Computed values

Formula & Symmetry & Theory & Distance to the next valence band [eV] \\
\hline
K$_2$Na$_2$SeS & P4mm, #99 & r2SCAN+rVV10 & 0.00 \\
Ge & P43212 & r²SCAN & 0.01 \\
Cs$_5$NbS$_4$Br$_2$ & Amm2, #38 & r2SCAN+rVV10 & 0.00 \\
RbIn(CO$_3$)$_2$ & R$\bar{3}$, #148 & r²SCAN & 0.02 \\
RbSbS3 & P21 & r2SCAN+rVV10 & 0.21 \\
TiSn$_2$O$_6$ & P4$_2$/mnm, #136 & r²SCAN & 0.33 \\
Y3TiO5(OH)3 & P21/m & r²SCAN & 0.03 \\
Rb$_2$NaNbSe$_4$ & Fddd, #70 & r2SCAN+rVV10 & 0.00 \\
WMoTe$_2$Se$_2$ & P3m1, #156 & r2SCAN+rVV10 & 0.68 \\
C$_3$H$_{19}$NNa$_2$O$_{12}$P$_2$ & P$\bar{1}$, #2 & r2SCAN+rVV10 & 0.26 \\
Ag$_3$NbO$_4$ & Pmn2$_1$, #31 & r²SCAN & 0.00 \\
silver disilicate (Ag$_6$Si$_2$O$_7$) & C2/m, #12 & r²SCAN & 0.11 \\
TbY$_4$N$_5$ & I4/mmm, #139 & r²SCAN & 0.00 \\
Li2Tl2Se3S & C2 & r2SCAN+rVV10 & 0.03 \\
Th$_3$PN$_3$ & R$\bar{3}$, #148 & r²SCAN & 0.00 \\
Cs$_3$Hg$_2$Br$_7$ & Cmmm, #65 & r2SCAN+rVV10 & 0.04 \\